| formula | space group | method | remark | result |
|---|---|---|---|---|
| Cu2Ni2Zn4SiGe | No. 10 | HSE06 hybrid DFT | - | volume of the conventional unit cell 138.7 Å³; number of formula units Z 1 |
| thallium manganese fluoride (Tl2MnF6) | No. 225 | r2SCAN+U | - | volume of the conventional unit cell 611.6 Å³; number of formula units Z 4 |
| Pd2MnGa | Fm-3m | r2SCAN meta-GGA | - | volume of the conventional unit cell 234.1 Å³; number of atoms in the cell 16 |
| fcc tantalum | - | vdW-DF-cx | - | volume of the conventional unit cell 73.48 Å³; number of atoms in the cell 4 |
| Zr3Pt2NiGe3 | P3m1 | DFT (PBEsol) | - | volume of the conventional unit cell 165.1 Å³; number of formula units Z 1 |
| tungsten hafnium oxide (WHfO4) | No. 113 | PET-OMat-S (machine-learned potential) | doubtful: it relaxed to a cell whose proportions differ from the given one's by over 8% | volume of the conventional unit cell 150.8 Å³; number of formula units Z 2 |
| In2AsSb | R3m | DFT (PBEsol) | - | volume of the conventional unit cell (hexagonal axes) 753.8 Å³; number of formula units Z 6 |
| Ti6Ru7Al16 | Fm-3m | r2SCAN meta-GGA | - | volume of the conventional unit cell 1760 Å³; number of formula units Z 4 |